When Li₄RhIrGa₂ in P4̄m2, No. 115 is calculated with r²SCAN, the formation energy from the elements is -0.47 eV atom⁻¹. We ran r²SCAN on Mg₃Ta₃Nb₃O₁₁ in P3m1, No. 156 and found that its net magnetization is 0.00 μB/atom.